First-principles data

At the DFT (LDA) level, Rh$_{2}$Re (Cmcm) shows a conventional cell volume (12 atoms) of 162.4 Å³ and a volume per atom of 13.53 Å³.
At the DFT (r2SCAN) level, AuLiTi (I4mm) (remark: not the ground state) shows a conventional cell volume (6 atoms) of 94.38 Å³ and a volume per atom of 15.73 Å³.